Computed values

rhombohedral InNbO3 (indium niobium oxide) (#148) by HSE06+SOC -> undoped Seebeck coefficient with scattering by density of states (900 K) 832 μV/K
In2SiS3 (P-1) by r2SCAN+SOC -> undoped Seebeck coefficient with scattering by density of states (900 K) -164 μV/K
cubic LiGaSi (lithium gallium silicide) (#216) by HSE06+SOC -> undoped Seebeck coefficient with scattering by density of states (300 K) 356 μV/K, undoped Seebeck coefficient with scattering by density of states (600 K) 179 μV/K, undoped Seebeck coefficient with scattering by density of states (900 K) 150 μV/K
monoclinic Sc3OsC4 (scandium osmium carbide) (#12) by r2SCAN+SOC (remark: The undoped crystal's own electrons and holes change the coefficient by 10 μV/K or more up to 10²¹ per cm³ at 300 K, up to 10²¹ at 600 K and up to 10²¹ at 900 K, and the second set's often at heavier doping and lower temperature too. Those values hang on the overlap, and on giving electrons and holes the same relaxation time. r2SCAN can close a real gap. HSE06 gives these bands no gap) -> undoped Seebeck coefficient with scattering by density of states (300 K) -10 μV/K, undoped Seebeck coefficient with scattering by density of states (600 K) 4 μV/K, undoped Seebeck coefficient with scattering by density of states (900 K) 16 μV/K
hexagonal SrCaP2 (strontium calcium phosphide) (#189) by r2SCAN+SOC (remark: The undoped crystal's own electrons and holes change the coefficient by 10 μV/K or more up to 10¹⁹ per cm³ at 900 K, and the second set's often at heavier doping and lower temperature too. Those values hang on the gap, and on giving electrons and holes the same relaxation time. r2SCAN usually makes a gap too narrow. HSE06 gives these bands a gap of 1.11 eV) -> undoped Seebeck coefficient with scattering by density of states (600 K) 27 μV/K, undoped Seebeck coefficient with scattering by density of states (900 K) 73 μV/K
PbCl2-type ThS2 (Pnma) by HSE06+SOC -> undoped Seebeck coefficient with scattering by density of states (900 K) -560 μV/K
triclinic In2ZnTe2S2 (#1) by HSE06+SOC -> undoped Seebeck coefficient with scattering by density of states (900 K) -922 μV/K
orthorhombic CuNbS3 (copper niobium sulfide) (#62) by r2SCAN+SOC (remark: The undoped crystal's own electrons and holes change the coefficient by 10 μV/K or more up to 10¹⁹ per cm³ at 600 K and up to 10²⁰ at 900 K, and the second set's often at heavier doping and lower temperature too. Those values hang on the gap, and on giving electrons and holes the same relaxation time. r2SCAN usually makes a gap too narrow) -> undoped Seebeck coefficient with scattering by density of states (300 K) 350 μV/K, undoped Seebeck coefficient with scattering by density of states (600 K) 152 μV/K, undoped Seebeck coefficient with scattering by density of states (900 K) 57 μV/K